Simulation summary

compound; symmetry; experiment; theory; result
Zr3Pt3Sb4; I-43d; -; r²SCAN; "D_calc 10.60 g/cc; cohesive energy (E_coh) 5.34 eV per atom"
Ag2SrSnSe4; I222; -; r2SCAN+rVV10; "D_calc 5.79 g/cc; decomposition energy (negative if stable) 7 meV/atom; cohesive energy (E_coh) 3.62 eV per atom"
CuAlCl4; P-42c; -; r²SCAN; "D_calc 2.61 g/cc; decomposition energy (negative if stable) -9 meV/atom; cohesive energy (E_coh) 3.51 eV per atom"
NiO(OH); Cm; NiO(OH) (β): density = 4.68 g/cm³; r2SCAN+U+rVV10; "D_calc 4.71 g/cc; decomposition energy (negative if stable) 45 meV/atom"
LiNbO3-type FeO3Sc; -; -; GGA-PBE; "D_calc 4.48 g/cc; decomposition energy (negative if stable) 48 meV/atom; cohesive energy (E_coh) 6.04 eV per atom"
lead bismuth oxyiodide; I4mm; -; r²SCAN; "D_calc 8.42 g/cc; decomposition energy (negative if stable) 17 meV/atom; cohesive energy (E_coh) 3.62 eV per atom"
SrAg2; P6/mmm; -; r²SCAN; "D_calc 6.30 g/cc; decomposition energy (negative if stable) 15 meV/atom; cohesive energy (E_coh) 2.78 eV per atom; DOS at the Fermi level 0.37 per eV per atom"
double perovskite La2MgO6Zr; -; -; r²SCAN; D_calc 6.11 g/cc
FeNa2Se2; Ibam; -; r2SCAN+rVV10; "D_calc 3.82 g/cc; cohesive energy (E_coh) 3.47 eV per atom"
SrGd2Al2O7; I4/mmm; -; r²SCAN; "D_calc 6.96 g/cc; decomposition energy (negative if stable) -16 meV/atom; cohesive energy (E_coh) 6.59 eV per atom"
GeP; Cmmm; GeP (tetragonal high-pressure phase (distorted NaCl), quenched, I4mm): density = 4.9 g/cm³ (X-ray density); r2SCAN+D4; "D_calc 4.80 g/cc; DOS at the Fermi level 0.317 per eV per atom"
Sc2CH2; P-3m1; -; r2SCAN+rVV10; "D_calc 3.22 g/cc; decomposition energy (negative if stable) -35 meV/atom; cohesive energy (E_coh) 4.93 eV per atom; DOS at the Fermi level 0.11 per eV per atom"